At the DFT-r2SCAN level, Al2 Co1 Ir2 Ti2 V1 in I-4 (remark: another spin order may be lower) shows a net magnetic moment of 3.97 μB per formula unit.

According to DFT-r2SCAN, Pt1 Ru1 Zr2 in Fm-3m has a magnetic moment per formula unit of 0.00 μB.

At the DFT-r2SCAN level, full-Heusler Co2MnAl shows a magnetic moment per formula unit of 4.13 μB.

According to PBE+U, Au1 Eu1 Ga1 In4 in Pnma (remark: another spin order may be lower) has a total spin moment of 7.13 μB/formula unit.

At the r2SCAN+rVV10 level, I1 O5 Ta1 W1 in Cm shows a net moment of 0.00 μB per formula unit.

At the r2SCAN+rVV10 level, Cu1 Ga1 Mg1 Te3 in Cm shows a magnetic moment of 0.00 μB per formula unit.

At the DFT (LDA) level, Ga1 Sn1 Sr1 in P3m1 shows a total magnetic moment of 0.00 μB per formula unit.

At the DFT-r2SCAN level, Al1 O5 Ru1 V1 in P21/c shows a net magnetic moment of 0.00 μB/formula unit.

At the DFT-r2SCAN level, Ag1 Zn3 in P-6m2 shows a net moment per formula unit of 0.00 μB.

At the DFT-r2SCAN level, B1 Co6 Pb1 Sn1 in F-43m (remark: another spin order may be lower) shows a total spin moment of 7.46 μB/formula unit.

According to r2SCAN+rVV10, RbAgHfTe3 in Cmcm has a total spin moment per formula unit of 0.00 μB.

According to DFT-PBEsol, Au1 Cr1 N1 Ni2 in P4/mmm (remark: not the ground state) has a magnetic moment per formula unit of 2.56 μB.

According to DFT-r2SCAN, Cd1 Sc2 Zn1 in Fm-3m has a net magnetic moment of 0.00 μB per formula unit.

According to r2SCAN+rVV10, C1 Mg1 O5 Si1 in P1 has a net magnetic moment of 0.00 μB per formula unit.

According to r2SCAN+rVV10, In1 P1 S4 in Pc has a magnetic moment of 0.00 μB per formula unit.

At the HSE06+D3 level, Ga1 In7 Sb8 in F-43m shows a net moment per formula unit of 0.00 μB.